First-principles data

Sr2AuBiO6 (space group C2/m, no. 12) was studied in r²SCAN+D3(BJ) (remark: doubtful: it includes the strain energy of another functional's geometry), where its heat of formation equals -1.78 eV per atom.

Within DFT-PBEsol, Ag2CdSnSe2Te2 (space group Fmm2, no. 42) is found to have a heat of formation of -0.21 eV per atom.